When Ti2ScBiBa2O9 [Cmmm, #65] is calculated with DFT-r2SCAN, the cell volume is 386.4 Å³, the number of formula units Z is 2 and the volume per atom is 12.88 Å³.
When Nb4Ta [I4/m, #87] is calculated with DFT-HSE06, the volume of the conventional unit cell is 178.6 Å³, the number of formula units Z is 2 and the volume per atom is 17.86 Å³.
We ran SevenNet-l3i5 (machine-learned potential) on AgCNSe [Pnnm, #58] and found that its unit cell volume is 386.1 Å³, its number of atoms in the cell is 16 and its volume per atom is 24.13 Å³.
When AuInO2 [R-3m] is calculated with DFT-PBEsol, the unit-cell volume (hexagonal axes, Z = 3) is 175.9 Å³ and the volume per atom is 14.66 Å³.
When lithium azide [C2/m, #12] is calculated with rSCAN, the volume of the unit cell is 84.20 Å³, the number of formula units Z is 2 and the volume per atom is 10.53 Å³.
We ran rVV10 on C8H18N2O4 [C2/m, #12] and found that its unit-cell volume (64 atoms) is 517.3 Å³.
We ran DFT-r2SCAN on NbRhIr2 [P4/mmm] and found that its unit-cell volume (Z = 1) is 58.80 Å³.
We ran GFN1-xTB (tight binding) on zincblende SiSn and found that its cell volume V (8 atoms) is 219.7 Å³.
When Pd [Fm-3m] is calculated with r2SCAN+rVV10, the cell volume is 59.24 Å³, the number of atoms in the cell is 4 and the volume per atom is 14.81 Å³.
We ran PET-OMAD-S (machine-learned potential) on AlGaIn2Sb4 [Cm, #8] and found that its unit cell volume is 506.7 Å³, its number of formula units Z is 2 and its volume per atom is 31.67 Å³.
When LuAuP2 [P4/nmm] is calculated with DFT-PBEsol, the unit cell volume (8 atoms) is 138.9 Å³ and the volume per atom is 17.36 Å³.
When CuAsSe4 [C2/m, #12] is calculated with r2SCAN+D3(BJ), the conventional cell volume is 235.0 Å³ and the number of atoms in the cell is 12.
When Ba3MgC4N8 [R-3m] is calculated with PET-OMAD-S (machine-learned potential), the unit cell volume (hexagonal axes, 48 atoms) is 823.2 Å³ and the volume per atom is 17.15 Å³.
We ran MS-PBEl on ZnRh2Ti [P4/mmm, #123] and found that its conventional cell volume is 56.02 Å³ and its number of formula units Z is 1.
We ran r2SCAN+rVV10 on CO2 [Pbcn] and found that its conventional cell volume (12 atoms) is 165.1 Å³.
When RaCl2 [Fm-3m] is calculated with DFT-PBE, the cell volume V (Z = 4) is 433.0 Å³.
We ran DFT-PBE on NbTiCl6 [Fdd2, #43] and found that its cell volume V is 1574 Å³ and its number of formula units Z is 8.
When Ga4TeSe2S [R3m, #160] is calculated with PET-OMAD-S+D3(BJ) (machine-learned potential), the conventional cell volume (hexagonal axes, 24 atoms) is 559.8 Å³.
When GaB3As2Sb2 [P3m1, #156] is calculated with PET-OMAD-S (machine-learned potential), the unit-cell volume is 142.9 Å³ and the number of formula units Z is 1.
When HoKS2 [P6_3/mmc, #194] is calculated with r2SCAN+rVV10, the volume of the conventional unit cell is 201.0 Å³, the number of atoms in the cell is 8 and the volume per atom is 25.13 Å³.
We ran DFT-PBE on ReTaSb [F-43m, #216] and found that its unit cell volume (12 atoms) is 248.2 Å³ and its volume per atom is 20.68 Å³.
When Ga5Sb4Bi [I-4m2] is calculated with PET-OMAD-S (machine-learned potential), the volume of the conventional unit cell is 582.1 Å³ and the number of formula units Z is 2.
When β-silicon nitride is calculated with RPBE, the cell volume V is 151.1 Å³ and the number of atoms in the cell is 14.
When MoHfN2 [P-6m2, #187] is calculated with DFT-PBEsol, the volume of the unit cell is 42.21 Å³ and the number of formula units Z is 1.
We ran DFT-PBE on Sn4Ge3Si3 [R3m] and found that its unit-cell volume (hexagonal axes) is 833.9 Å³ and its number of atoms in the cell is 30.
When ZnAg2Br4 [P-42m, #111] is calculated with BLYP+U, the cell volume (7 atoms) is 243.0 Å³.
We ran DFT-r2SCAN on ZnCaNa2F6 [Fm-3m, #225] and found that its volume of the unit cell (40 atoms) is 582.2 Å³.
We ran PET-OMat-S (machine-learned potential) on Pt3Co5Ge4 [Pm, #6] and found that its unit cell volume is 159.1 Å³ and its number of atoms in the cell is 12.
When Zr2SnBaO6 [P4/mmm, #123] is calculated with DFT-PBEsol, the volume of the unit cell (Z = 1) is 144.1 Å³.
We ran DFT-r2SCAN on TcLuN3 [Pnma, #62] and found that its volume of the unit cell is 221.2 Å³ and its number of atoms in the cell is 20.
When WZrO4 [Pc, #7] is calculated with SevenNet-l3i5 (machine-learned potential), the unit cell volume (Z = 2) is 143.5 Å³.
We ran r2SCAN+rVV10 on CuY7I12 [R-3, #148] and found that its conventional cell volume (hexagonal axes) is 2128 Å³ and its number of formula units Z is 3.